Calculated properties

Q: What does r²SCAN give for the (11-21) surface of Hf3IrCu2Al3 (P-62m) (ending in 2 Cu over 2 Hf)?
A: The work function is 4.1 eV.

Task: estimate the r²SCAN result for the Ba₃Ru₂O₇ (1 0 1) surface (I4/mmm, No. 139) (top layer a half-occupied layer of Ba, then O, Ba and O).
Answer: surface formation energy 1.0 J/m²

Q: What does PBE0 give for the germanium-carbon pair (Ge_Si–C_Si) in low quartz (silicon(IV) oxide)?
A: The Eb (C_Si× + Ge_Si× ⇌ (C_Si–Ge_Si)×, isolated defects minus complex) is 0.20 eV.

Q: What does r²SCAN give for PbPtF₆ (R-3m, No. 166)?
A: The Vzz at the Pb nucleus is -1.84 ×10²¹ V/m², the electric field gradient asymmetry η at the lead nucleus is 0.00, the Vzz at the F nucleus is 20.8 ×10²¹ V/m² and the electric field gradient asymmetry η at the fluorine nucleus is 0.31.

Q: What does r²SCAN+U, with HSE06's ε∞ give for Na₄CoO₃ (Cc, No. 9)?
A: The wavenumber of the highest vibrational mode at the Brillouin zone center with TO–LO splitting is 666 cm-1.

Task: estimate the r²SCAN result for ordered In₀.₇₅Ga₀.₂₅N (Cm, No. 8).
Answer: B0 149 GPa

Q: What does MACE-MPA-0 (machine-learned potential) give for the UHg₂ (10-11) surface (P6/mmm, No. 191) (9.8 Å slab)?
A: The surface formation energy is 0.6 J/m².

Task: estimate the WC result for Y₃InO (Pm-3m, No. 221).
Answer: lowest optical-branch frequency at the BZ center (negative for an imaginary mode) 113.5 cm-1

Task: estimate the HSE result for orthorhombic Sb2Se3 (Pnma).
Answer: minimum vertical separation between the two lowest conduction bands near the CBM (HSE06, up to 5 eV) 0.00 eV and m*_max over both carrier types and all directions (HSE06) 3.46 m_e

Task: estimate the r²SCAN+U result for dicobalt diphosphate (Co₂P₂O₇) (P2₁/c, No. 14).
Answer: largest sphere-integrated spin magnetic moment 2.62 μ_B and energy of the lowest competing magnetic order relative to the lowest altermagnetic order -3.0 meV per magnetic atom

Q: What does r²SCAN+rVV10 shifted to the HSE06 gap give for Fr₄RbP₄ (Cm, No. 8)?
A: The n∞ is 2.83, the electronic part of the relative permittivity (εel) is 8.03, the n at 589 nm is 2.63, the zero-frequency electronic birefringence Δn(0) is 0.816, the birefringence (λ = 589 nm) is 0.260 and the photon energy hν at the 1 per micron onset of direct absorption is 0.84 eV.

Q: What does r²SCAN give for MnV₂Se₄ (C2/m, No. 12) (300 K)?
A: The upper cut-off frequency enclosing 50% of the integrated spectral thermal conductivity κ(ω) for 100 nm grains is 77 cm-1 and the upper cut-off frequency enclosing 90% of the integrated spectral thermal conductivity κ(ω) for 100 nm grains is 140 cm-1.

Q: What does rVV10 give for CeRu₄Sb₁₂ (Im-3, No. 204)?
A: The formation energy is -0.2 eV per atom.

Q: What does r²SCAN give for AgAuCd₂ (Fm-3m, No. 225)?
A: The stiffness matrix element C11 is 102 GPa, the stiffness matrix element C12 is 97.5 GPa and the stiffness matrix element C44 is 49.8 GPa.

Task: estimate the HSE06 with spin–orbit coupling result for n-type conduction in zinc hexafluoroarsenate (Zn(AsF₆)₂) (P-1, No. 2).
Answer: maximum PF/τ at 300 K 3.6 ×10¹⁰ W/(m K² s), maximum PF/τ at 600 K 9.8 ×10¹⁰ W/(m K² s) and maximum PF/τ at 900 K 17 ×10¹⁰ W/(m K² s)

Q: What does r²SCAN with spin–orbit coupling give for SrZnAsF (P4/nmm, No. 129) (remark: The undoped crystal's own electrons and holes change the coefficient by 10 μV/K or more up to 10¹⁸ per cm³ at 900 K, and the second set's often at heavier doping and lower temperature too. Those values hang on the gap, and on giving electrons and holes the same relaxation time. r2SCAN usually makes a gap too narrow. HSE06 gives these bands a gap of 1.42 eV)?
A: The Seebeck coefficient S (undoped, DOS scattering, 600 K) is -780 uV/K and the Seebeck coefficient S (undoped, DOS scattering, 900 K) is -539 uV/K.

Task: estimate the r²SCAN+rVV10 result for Ge8Se7S (P-1).
Answer: one-dimensional rms displacement of Ge atoms at 0 K 0.049 angstrom, one-dimensional rms displacement of Se atoms at 0 K 0.046 angstrom and one-dimensional rms displacement of S atoms at 0 K 0.056 angstrom

Task: estimate the HSE result for C₁₂H₁₆CaCl₂N₄O₄ (C2/c, No. 15).
Answer: calculated Eg 4.8 eV

Q: What does r²SCAN+rVV10 give for Ca₂YAsSe₂ (Immm, No. 71)?
A: The crystal density is 4.37 g cm⁻³, the decomposition energy (negative if stable) is 93 meV per atom and the energy of cohesion is 4.95 eV per atom.

Task: estimate the MS1 result for HfV₂N (P4/nmm, No. 129) (constrained to the HfTa₂N lattice) (remark: doubtful: the cell isn't fully relaxed).
Answer: DOS within ~0.2 eV of EF 0.600 states/eV per atom, spin polarization near the Fermi level 7.04 % and maximum atom-resolved spin moment 2.018 μ_B

Q: What does r²SCAN+rVV10 give for amorphous titanium lanthanum oxide (Ti₀.₇₆La₀.₂₄O₁.₈₈) (remark: a learned potential made the glass)?
A: The harmonic heat capacity at 500 K is 0.641 J/(g K) and the harmonic heat capacity at 600 K is 0.664 J/(g K).

Q: What does PBEsol+DMFT give for Rh₂CoAl₃ (Cmmm, No. 65)?
A: The maximum PM-phase persistent d-shell moment is 0.218 μ_B, the largest instantaneous d-shell magnetic moment is 1.353 μ_B and the mass enhancement factor is 1.285.

Task: estimate the r²SCAN with HSE06 band edges result for the potassium self-interstitial (Kᵢ) in K₂HfH₆ (P-62m, No. 189).
Answer: zero-phonon line (ZPL) for hole capture at q = 0 3.91 eV, relaxation energy E_rel (hole capture, initial charge 0) 0.65 eV, average phonon energy for hole capture in charge state 0 110 meV, classical nonradiative hole-trapping barrier (defect charge 0 before capture) 4.05 eV, PL peak position for radiative hole capture by the 0 charge state 3.26 eV and full width at half maximum of the emission band at 300 K for hole capture at charge 0 0.64 eV

Q: What does r²SCAN+rVV10 give for NiAs-type titanium monoarsenide?
A: The formation energy is -1.1 eV per atom.